When PtNi$_{2}$Ge$_{3}$ [No. 123] is calculated with r2SCAN+rVV10, the unit cell volume (6 atoms) is 81.31 Å³.

We ran rev-vdW-DF2 on AuInH4 [Cmmm] and found that its unit cell volume (12 atoms) is 153.8 Å³.

When coesite (SiO2) [C2/c] is calculated with r2SCAN, the unit cell volume (48 atoms) is 549.6 Å³.

We ran r2SCAN on W$_{3}$ReC$_{4}$ [No. 187] and found that its unit cell volume (8 atoms) is 82.24 Å³ and its volume per atom is 10.28 Å³.